Calculations on Hf2 Mn1 Ni3 (R-3m) (↑↑↓↓ spin order) with SCAN+rVV10 yield a net magnetic moment μ of 0.00 μB/atom.